Computed values

crystal, symmetry, system, functional, remark, result
Al5C3N, No. 186, -, HSE06+SOC, -, undoped conductivity σ divided by scattering time τ at 900 K 0.00073 ×10¹⁸ per Ω m s
Li5CuO2Te, P4/mmm, -, QSGW, -, calculated E_gap 3.34 eV
cubic YH2(111) on tetragonal TaO2(100), -, -, r²SCAN+rVV10, -, work of interfacial separation 1.55 J m⁻²; shortest nearest-neighbor distance across the interface 1.91 angstrom; work function difference (film minus the substrate) -1.73 eV
CsGa3, I-4m2, -, r²SCAN+SOC, "The undoped crystal's own electrons and holes change the coefficient by 10 μV/K or more up to 10¹⁹ per cm³ at 600 K and up to 10²⁰ at 900 K, and the second set's often at heavier doping and lower temperature too. Those values hang on the gap, and on giving electrons and holes the same relaxation time. r2SCAN usually makes a gap too narrow. HSE06 gives these bands a gap of 0.43 eV", undoped conductivity σ divided by scattering time τ at 300 K 0.016 ×10¹⁸ per Ω m s; undoped conductivity σ divided by scattering time τ at 600 K 0.84 ×10¹⁸ per Ω m s; undoped conductivity σ divided by scattering time τ at 900 K 3.9 ×10¹⁸ per Ω m s
SrDy2Al2O7, No. 139, -, r²SCAN, without LO-TO splitting, highest phonon wavenumber at q = 0 (without LO–TO splitting) 739 cm-1
Mn2Pt3Zn, No. 164, -, PET-OMat-S (machine-learned potential), not the ground state, formation energy -0.43 eV per atom
C10H6N4O4S2, No. 14, -, r²SCAN+rVV10, -, conduction-band density-of-states effective mass 2.6 m_0; effective density of states at the conduction band edge at 300 K 1.1e+20 cm⁻³; energy distance from the lowest conduction band to the next 0.00 eV; hole effective mass 1.9 m_0; density-of-states mass md* for holes 3.3 m_0; hole effective density of states (Nv) at 300 K 1.5e+20 cm⁻³
MnFeH4, No. 1, start: r²SCAN, spin-polarised G0W0@r²SCAN (with r²SCAN+U's spin-orbit coupling added), -, "Eg (r²SCAN+G₀W₀+SOC) 1.13 eV; CBM exchange splitting Δex (G₀W₀/r²SCAN + SOC) 0.21 eV; onset of unoccupied d states measured from the conduction band bottom (G0W0+SOC, r2SCAN starting point) 0.00 eV"
NaSr3NbO6, No. 167, -, r²SCAN, -, max. phonon frequency 708 cm-1; DOS-weighted average phonon frequency ωav 285 cm-1; Debye temperature θD from the average phonon frequency 547 K; width of the largest phonon bandgap 47 cm-1; zero-point energy 53.0 meV/atom; cV(298 K) 0.482 J g⁻¹ K⁻¹
HgBeSe2, No. 33, -, r²SCAN, -, high-frequency relative permittivity 7.69; ionic part of the relative permittivity 6.26; real part of the refractive index 2.77; refractive index anisotropy (Δn) 0.148; reflectance in the transparent region below the gap 0.221; αe 14.8 Å³ per formula unit
Y12Co6Ga, No. 204, -, r²SCAN, -, distance between nearest cobalt atoms 2.17 angstrom; nearest-neighbour Y–Co distance 2.72 angstrom; nearest-neighbour Y–Ga distance 3.44 angstrom
SrLa3Cu2O8, No. 38, -, r²SCAN, -, lanthanum 5d occupation number per atom 1.2; band center ε_5d − EF of occupied La states -3.43 eV; lanthanum 4f occupation number per atom 0.2; band center ε_4f − EF of occupied La states -2.57 eV; copper 3d occupation number per atom 9.1; band center ε_3d − EF of occupied Cu states -3.36 eV
VNiPt2, No. 139, -, r²SCAN, -, calculated band gap including spin-orbit coupling 0.00 eV
bilayer with WS2 on top of SbI3, -, -, r²SCAN+rVV10 with HSE06 band edges, -, conduction band offset of the top layer with respect to the bottom layer 0.231 eV
Zr2GaP, No. 63, -, r²SCAN, "metallic, and in good metals electrons carry most of the heat", "Pugh's ductility index (B/G) 1.99; longitudinal wave velocity 5.88 km/s; transverse sound velocity 3.23 km/s; mean sound velocity vm 3.60 km/s; Debye temperature θD 402 K; κL,min 0.97 W/m·K"
Tl5NbS4Cl2, No. 38, -, r²SCAN+rVV10 shifted to the HSE06 gap, -, calculated absorption onset energy minus bandgap 0.22 eV; energy at which direct absorption first reaches 10 per micrometre 3.03 eV; direct absorption coefficient at 589 nm 0.00 per μm; maximum theoretical PV efficiency for a 0.5-micrometer-thick absorber (direct absorption only) 8.9 %
Sc3C2, No. 164, -, HSE, -, atomic volume 16.7 Å^3/atom
MgRhP, Pnma, -, r²SCAN, "metallic, and in good metals electrons carry most of the heat", "Pugh's ductility index (B/G) 2.42; longitudinal wave velocity 6.16 km/s; transverse sound velocity 3.18 km/s; mean sound velocity vm 3.56 km/s; Debye temperature θD 432 K; κL,min 1.2 W/m·K"
HfTi5Te2, P-4m2, (102) surface, r²SCAN+rVV10, -, surface energy 1.47 J m⁻²
K2NiF4-type Ca2GeO4, -, "interstitial germanium, under the most favorable growth conditions for the defect", r²SCAN with HSE06 band edges, -, defect formation energy at the valence band maximum (q = -2) 14.17 eV
CoRu3Ni3, No. 44, -, HSE, -, magnetic moment 0.92 μB/atom
MgMn2S4, P2/m, -, r²SCAN and HSE06, -, max. polar LO freq. 386 cm-1
YTiSbO6, P312, 121Sb Mössbauer spectrum, r²SCAN, -, Sb isomer shift relative to InSb 8.28 mm/s; antimony nuclear quadrupole coupling e²Qq -1.15 mm/s; Vzz(Sb) 2.62 ×10²¹ V/m²; electric field gradient asymmetry η at the antimony nucleus 0.00
Cu2TeBr6, No. 148, -, r²SCAN+D3(BJ), -, atomic volume 28.0 Å^3/atom